## Cs2HfF6 [P-3m1]
SCAN results
formation energy from the elements: -3.72 eV atom⁻¹

## NbMn4Al [F-43m]
r2SCAN meta-GGA results
unscreened Drude plasma frequency ħω_p: 2.53 eV
lowest plasmon energy: 19.21 eV
localised surface plasmon Q factor (−ε_1/ε_2) for 633 nm light: 0.12
total solar absorptance of an opaque surface: 37 %
light transmittance τ_v of a 10 nm layer: 15 %
mean interband ε″ (800–2500 nm): 51